Calculated properties

According to r2SCAN, the (001) surface plane of Bi2CoLa4 (I4/mmm) has a ΔE_ads of undissociated NH3 at the r²SCAN level of -0.64 eV.